Calculated properties

* gold(I) sulfide (Au2S) [Pn-3m]: rev-vdW-DF2 unit cell volume (6 atoms) 148.1 Å³
* Cu2SO3 [P2_1/c]: GGA-PBEsol unit cell volume 269.5 Å³, number of atoms in the cell 24